DFT results

With DFT (r2SCAN), we obtain for Ca3Pd2AsP2 (space group Cmcm, no. 63) a net magnetic moment μ of 0.00 μB/atom.
With r2SCAN+rVV10, we obtain for TlAuNpTe3 (space group P21/m, no. 11) a net magnetic moment μ of 0.54 μB/atom.
Calculations on Mo2CrGe (space group P42/mmc, no. 131) with DFT (r2SCAN) yield a net magnetic moment μ of 0.00 μB/atom.
Calculations on Li6Ta7N14 (space group R-3, no. 148) with DFT (r2SCAN) yield a net magnetic moment μ of 0.00 μB/atom.